DFT results

According to r2SCAN, MgCdHg<sub>2</sub>Se<sub>4</sub> in P3m1 (under biaxial strain of -3% in the (0001) plane, other dimensions fixed) has a mean distance to the nearest neighbour of 2.589 Å, a shortest distance from Mg to its first shell of neighbours of 2.528 Å and a longest distance from Mg to its first shell of neighbours of 2.548 Å.